DFT results

triclinic C$_{13}$H$_{19}$F$_2$NO$_5$ (space group P-1) by r2SCAN+rVV10 -> C 2p orbital occupancy per atom 2.7, band center ε_2p − E$_{VBM}$ of occupied C states -4.76 eV, H 1s orbital occupancy per atom 0.7, band center ε_1s − E$_{VBM}$ of occupied H states -5.19 eV, O 2p orbital occupancy per atom 4.6, band center ε_2p − E$_{VBM}$ of occupied O states -3.85 eV